Computed values

LaCoNi<sub>4</sub> (Cmmm, #65) was studied in r2SCAN, where its density equals 8.42 g/cm³. Within rev-vdW-DF2, B<sub>4</sub>CF<sub>8</sub> (I-4, #82) is found to have a density of 1.95 g/cm³. Within r2SCAN, Sc<sub>3</sub>WN<sub>5</sub> (C2/m, #12) is found to have a density of 5.90 g/cm³ and a cohesive energy of 6.40 eV/atom. Within r2SCAN, SiO<sub>2</sub> (Ama2, #40) is found to have a density of 2.21 g/cm³, an energy above competing phases of 7 meV/atom and a cohesive energy of 6.44 eV/atom. Experimentally, SiO2 (amorphous) has a density of 2.27 g/cm³ (300 K). Experimentally, SiO2 (α-tridymite) has a cohesive energy of 6.3675 eV per atom (0 K). Within r2SCAN, Hf<sub>5</sub>CN<sub>4</sub> (I4/m, #87) is found to have a density of 13.57 g/cm³, an energy above competing phases of 11 meV/atom, a cohesive energy of 7.68 eV/atom and a states at Fermi level of 0.28 per eV per atom. CsPtGa4Sn2 (P4/mmm) was studied in r2SCAN+rVV10, where its density equals 7.51 g/cm³, its cohesive energy equals 3.51 eV/atom and its states at Fermi level equals 0.468 per eV per atom. InSnTe<sub>2</sub> (R-3m, #166) was studied in r2SCAN, where its density equals 6.49 g/cm³, its energy above competing phases equals 63 meV/atom, its cohesive energy equals 2.86 eV/atom and its states at Fermi level equals 0.45 per eV per atom. Within r2SCAN+U, Sc<sub>3</sub>CrO<sub>6</sub> (R-3, #148) is found to have a density of 4.14 g/cm³ and an energy above competing phases of -7 meV/atom. Within rev-vdW-DF2, InSbSe (Pnma, #62) is found to have a density of 5.76 g/cm³ and an energy above competing phases of 26 meV/atom. Within r2SCAN+rVV10, SrMg2Sb2 (P-3m1) is found to have a density of 4.20 g/cm³, an energy above competing phases of -121 meV/atom and a cohesive energy of 3.17 eV/atom. Experiment gives it a density of 4.2 g/cm³ (Al2CaSi2 type, X-ray density). ZrVO<sub>3</sub> (Pnma, #62) was studied in r2SCAN+U, where its density equals 5.81 g/cm³ and its energy above competing phases equals 85 meV/atom. Within r2SCAN+U, Na<sub>4</sub>Cu<sub>3</sub>FeO<sub>8</sub> (P2/m, #10) is found to have a density of 4.44 g/cm³, an energy above competing phases of 30 meV/atom and a states at Fermi level of 0.20 per eV per atom. Cu3MgO4 (Pmm2) was studied in r2SCAN+U, where its density equals 5.83 g/cm³ and its energy above competing phases equals 39 meV/atom. (Ta<sub>2</sub>O<sub>5</sub>)<sub>0.71</sub>(Y<sub>2</sub>O<sub>3</sub>)<sub>0.29</sub> glass was studied in r2SCAN+rVV10 (remark: a learned potential made the glass), where its density equals 7.14 g/cm³. ScSnS<sub>3</sub> (C2/m, #12) was studied in r2SCAN, where its density equals 3.54 g/cm³, its energy above competing phases equals 51 meV/atom and its cohesive energy equals 4.52 eV/atom. BaAgGa6 (P4/mmm) was studied in r2SCAN, where its density equals 6.54 g/cm³, its energy above competing phases equals 1 meV/atom, its cohesive energy equals 3.06 eV/atom and its states at Fermi level equals 0.28 per eV per atom.